r²SCAN+D3(BJ) predicts that Ag₂LaYSe₄ (P2/m, no. 10) (remark: doubtful: it includes the strain energy of another functional's geometry) has an energy of formation of -1.42 eV per atom. r²SCAN+SOC predicts that LaCuAl₅ (P4/mmm, no. 123) has an energy of formation of -0.22 eV per atom. r²SCAN+rVV10 predicts that monoclinic SrAl₂O₄ has an energy of formation of -3.36 eV per atom. Experimentally, it has a formation enthalpy of -2338.9 kJ/mol (298 K). r²SCAN+U gives Ba₃NiO₅ (I4/mcm, no. 140) an energy of formation of -2.23 eV per atom. r2SCAN gives PdAu₆In₂ (C2/m, no. 12) an energy of formation of -0.19 eV per atom. PET-OMat-S (machine-learned potential) predicts that TiV2NiSi2 (R-3m) has an energy of formation of -0.06 eV per atom. r²SCAN+rVV10 gives BaGdCuSe₃ (Cmcm, no. 63) an energy of formation of -1.84 eV per atom. r2SCAN predicts that Sr₅Cr₂N₆ (C2/c, no. 15) has an energy of formation of -0.97 eV per atom. r2SCAN predicts that V6Cr3H (P1) (no spin) has an energy of formation of 0.01 eV per atom. HSE06+D3(BJ) predicts that Ti₃S₂Se₄ (P3̄m1, no. 164) has an energy of formation of -1.38 eV per atom. HSE06+D3(BJ) predicts that WMo₂S₅Te (P3m1, no. 156) has an energy of formation of -0.88 eV per atom. r2SCAN predicts that Y₃Ag₂ (P4/mmm, no. 123) has an energy of formation of -0.24 eV per atom. r2SCAN gives Li₂EuGeSeS₃ (Cm, no. 8) an energy of formation of -1.38 eV per atom. r2SCAN predicts that LaYMg6 (P-6m2) has an energy of formation of -0.09 eV per atom. r2SCAN predicts that Ba6RhPdIn (P312) has an energy of formation of -0.33 eV per atom. r2SCAN gives InO (I4/mmm, no. 139) an energy of formation of -1.54 eV per atom. r2SCAN gives BaNi₂P₂ (I4/mmm, no. 139) an energy of formation of -0.89 eV per atom. r2SCAN predicts that RbLiCrO₄ (P6₃, no. 173) has an energy of formation of -2.16 eV per atom. r²SCAN+rVV10 predicts that LaRu₂Ge₂ (I4/mmm, no. 139) has an energy of formation of -0.74 eV per atom. r²SCAN+rVV10 predicts that Bi₃(TeO₆)(BO₃) (P6₃, no. 173) has an energy of formation of -1.61 eV per atom. r2SCAN predicts that LaNiC2 (Amm2) has an energy of formation of -0.34 eV per atom. r²SCAN+rVV10 gives Ca₂RhSi (R3m, no. 160) an energy of formation of -0.62 eV per atom. PET-OMat-S (machine-learned potential) gives V₃W₃Mo₂ (Immm, no. 71) an energy of formation of -0.09 eV per atom. r2SCAN gives Ta₆FeIn (Pm3̄, no. 200) an energy of formation of 0.07 eV per atom.